{"formula": "minium (Pb₃O₄)", "xc": "r2SCAN meta-GGA", "unit cell volume [Å³]": 526.7, "number of formula units Z": 4, "volume per atom [Å³]": 18.81}
{"formula": "SrMgIn₄Pd₂", "sg": "Immm", "xc": "HSE06 hybrid DFT", "unit-cell volume [Å³]": 371.8, "number of atoms in the cell": 16}
{"formula": "ordered PbZr₀.₅Ti₀.₅O₃", "sg": "I4mm", "xc": "PET-OMAD-S (machine-learned potential)", "unit cell volume [Å³]": 266.4, "number of atoms in the cell": 20, "volume per atom [Å³]": 13.32}
{"formula": "Ca₄LaO(BO₃)₃", "sg": "Cm", "xc": "RPBE", "cell volume V (36 atoms) [Å³]": 494.3}
{"formula": "Cu₃AsSeS₃", "sg": "R3m", "xc": "PET-OMat-S (machine-learned potential)", "unit cell volume (hexagonal axes) [Å³]": 467.8, "number of atoms in the cell": 24}
{"formula": "CsCl-type CoSi", "sg": "Pm-3m", "xc": "r2SCAN meta-GGA", "cell volume (Z = 1) [Å³]": 21.08}
{"formula": "ZrCl₄", "sg": "P2₁/c", "xc": "r2SCAN+rVV10", "unit cell volume [Å³]": 261.8, "number of formula units Z": 2}
{"formula": "LaSc₂ZnN", "sg": "P4/mmm", "xc": "HSE06 hybrid DFT", "unit-cell volume (5 atoms) [Å³]": 101.1}
{"formula": "Ta", "sg": "Im-3m", "xc": "DFT (PBE)", "unit cell volume [Å³]": 36.63, "number of atoms in the cell": 2, "volume per atom [Å³]": 18.32}
{"formula": "theta-TaN", "sg": "P-6m2", "xc": "r2SCAN meta-GGA", "unit-cell volume (2 atoms) [Å³]": 21.54}
{"formula": "antiperovskite Co₃CuN", "xc": "r2SCAN meta-GGA", "conventional cell volume (5 atoms) [Å³]": 51.55}
{"formula": "Ta₁₂OsRu₃", "sg": "I4/mmm", "xc": "r2SCAN meta-GGA", "unit cell volume [Å³]": 540.3, "number of atoms in the cell": 32}